Simulation summary

r2SCAN predicts that AsNb2P7Ta2 in No. 1 has a unit cell volume (12 atoms) of 195.4 Å³.
PET-OMAD-S (machine-learned potential) predicts that CSi3 in P3m1 has a unit cell volume of 57.98 Å³, a number of atoms in the cell of 4 and a volume per atom of 14.50 Å³.
r2SCAN predicts that Al3Co4La in No. 166 has a unit-cell volume (hexagonal axes) of 345.3 Å³ and a number of atoms in the cell of 24.
r2SCAN gives Ba3CrO5 in No. 123 a volume of the unit cell of 146.1 Å³ and a number of atoms in the cell of 9.
WC gives ScAlTe3 in R-3 a cell volume V (hexagonal axes, Z = 6) of 829.2 Å³.
r2SCAN+D3(BJ) predicts that BaBi2O4 in C2/m has a volume of the conventional unit cell (28 atoms) of 530.7 Å³.
PET-OMAD-S (machine-learned potential) gives ClCsI2Pb in No. 123 a unit cell volume (5 atoms) of 219.9 Å³.
r2SCAN+D3(BJ)-ATM predicts that Al6As2P3Sb in No. 8 has a unit cell volume (24 atoms) of 537.7 Å³.